First-principles data

At the r²SCAN+rVV10 level, anti-ThCr2Si2-type Gd2BiO2(101)/rhombohedral Bi4Se3(0001) shows an interfacial work of separation of 0.71 J m-2, a d_min (film–substrate) of 2.94 Å and a contact potential difference of -2.89 eV.